DFT results

We ran r²SCAN on PdZn2In in P63/mmc and found that its unit-cell volume is 137.9 Å³, its number of formula units Z is 2 and its volume per atom is 17.24 Å³.